DFT results

- Zn₇Al₅ (C2/m): r²SCAN energy width ΔE of the hyperbolic window 0.00 eV, average imaginary part of the interband relative permittivity (800–2500 nm) 102
- Sr₃Mg₇Zn₂ (R3̄m): r²SCAN energy width ΔE of the hyperbolic window 0.00 eV, average imaginary part of the interband relative permittivity (800–2500 nm) 43